DFT results

With r2SCAN0, we obtain for CsLiSO4 (F-43m, No. 216) a net magnetization of 0.0 μ_B/atom.
In experiments on ZnO (P63mc), the saturation moment per atom is 0.0045 μB (298 K, defect-induced, 480 nm sputtered oxygen-tuned film; thicker films diamagnetic, SQUID magnetometry). Calculations on sodalite-type ZnO with r2SCAN yield a net magnetization of 0.0 μ_B/atom.
Calculations on VMo2Re (F-43m, No. 216) with r2SCAN yield a net magnetization of 0.0 μ_B/atom.
Calculations on pyrochlore Mn2In2O7 with r2SCAN+U yield a net magnetization of 0.5 μ_B/atom.
With r2SCAN, we obtain for monazite-type LaCrO4 a net magnetization of 0.2 μ_B/atom.
With r2SCAN, we obtain for Ti2Ta3P3 (P63/mcm) a net magnetization of 0.0 μ_B/atom.
Calculations on Sr2CrRuO6 (R-3, No. 148) with PBE+U yield a net magnetization of 0.0 μ_B/atom.
Calculations on RbNaH2 (P4/nmm) with r2SCAN+rVV10 yield a net magnetization of 0.0 μ_B/atom.